barium phosphide (Ba₃P) [C2/m]
functional: r²SCAN+rVV10
formation energy per atom: -0.76 eV per atom

SrPb3Se4 [Cmmm]
functional: PET-MAD-S 1.6 (machine-learned potential)
formation energy per atom: -1.11 eV per atom

zirconium niobium titanium nitride (Zr₃Nb₂TiN₆) [P3m1]
functional: vdW-DF2
formation energy per atom: -1.41 eV per atom

magnesium copper germanide (MgCuGe) [P4/nmm]
functional: r2SCAN
formation energy per atom: -0.19 eV per atom

scandium iron rhodium boride (Sc₂FeRh₅B₂) [P4/mbm]
functional: r2SCAN
formation energy per atom: -0.81 eV per atom

Y6Pd2Ag [Immm]
functional: r2SCAN
formation energy per atom: -0.47 eV per atom

Ti₄Fe intermetallic [I4/m]
functional: MACE-MPA-0 (machine-learned potential)
formation energy per atom: -0.14 eV per atom

Bi₂GeSe₄ [R3̄m]
functional: r²SCAN+D4
formation energy per atom: -0.35 eV per atom

potassium silver mercury fluoride (K₃Ag₂HgF₉) [C2/m]
functional: r2SCAN
formation energy per atom: -2.06 eV per atom

barium hafnium iridium oxide (Ba₂HfIrO₆) [Fm3̄m]
functional: r2SCAN
formation energy per atom: -2.75 eV per atom

Mg₃Zr₉C₂N₁₀ [P31m]
functional: r2SCAN
formation energy per atom: -1.46 eV per atom

potassium sodium iron chloride (K₂NaFeCl₆) [Fm3̄m]
functional: r²SCAN+U+rVV10
formation energy per atom: -1.75 eV per atom